DFT results

C4H3NO3 [P2_1/c, No. 14] by r2SCAN+rVV10 => valence-band separation E_v1 − E_v2 0.00 eV
BiCs2Pb [Pbcm, No. 57] by r2SCAN+rVV10 => n(Bi 6s) per atom summed over filled states 1.8, barycentre of the filled part of the Bi 6s band referenced to the Fermi energy -10.72 eV, n(Bi 6p) per atom summed over filled states 4.0, barycentre of the filled part of the Bi 6p band referenced to the Fermi energy -1.92 eV
La2Pt4CuSb3 [P-4m2] by r²SCAN => principal component of the electric field gradient at the lanthanum site -1.27 ×10²¹ V/m², absolute value of eQV_zz/h at the lanthanum nucleus 6.33 MHz, highest pure quadrupole resonance frequency of lanthanum 1.35 MHz, principal component of the electric field gradient at the copper site 2.23 ×10²¹ V/m², EFG asymmetry parameter η at the Cu site 0.00
calcite-type vanadium borate, start: r²SCAN by G₀W₀@r2SCAN => exchange splitting of the conduction band minimum from G0W0 on top of r2SCAN 1.33 eV, valence band edge spin splitting (G0W0 on r2SCAN) 2.98 eV